Computed values

DFT-PBEsol predicts that Ba3Cu4PbTe8 [No. 107] has a unit-cell volume of 930.6 Å³ and a number of formula units Z of 2.